DFT results

Formula	Space group	Theory	Absorption of a small sphere in water (400 to 700 nm) [μm²/μm³]	Absorption of a small sphere in water (700 to 1350 nm) [μm²/μm³]
NiPTe	Pmn2_1	r²SCAN	12	5.3
BaIn4Sn3	P4/mmm	r²SCAN	11	3.3
Tl2GaF8	C2/m	r²SCAN	0.58	28
YHfAu4	P4/mmm	r²SCAN	14	5.4
Zr3Zn3N	Fd-3m	r²SCAN	16	5.8
Sr2GaTiO6	Fm-3m	r²SCAN	1.2	16
MgTi3Ir4	R-3m	r²SCAN	8.9	4.4
HfNiAu	Cmcm	r²SCAN	7.9	5.8
HfCoNiGa	F-43m	r²SCAN	12	3.1
Sr2Pt2Si	C2/c	r²SCAN	22	4.5
CaInGa	P-6m2	r²SCAN	9.2	1.4
TaNb12Bi3	Pmmm	r²SCAN	11	3.5
Ta15W	Pm-3m	r²SCAN	18	4.3
La2Rh4ZnSi3	P-4m2	r²SCAN	18	5.7
TaNiIrZn	I-4m2	r²SCAN	10	3.3
La5MgGa4	P4/mmm	r²SCAN	17	3.8
Ta2PtAl3	R-3m	r²SCAN	14	4.2
CaPtGaSn	Cmc21	r²SCAN	17	6.8
TmRh4B4	P42/nmc	r²SCAN	14	5.2
LaIrGa	P-62m	r²SCAN	14	5.1
GdTc2P2	I4/mmm	r²SCAN	15	8.1
MgIn15Bi4	P4/mmm	r²SCAN+rVV10	7.0	1.7
CaCu2Au10	Fmmm	r²SCAN	26	3.0
Co2PdSe4	Fd-3m	r²SCAN	16	7.1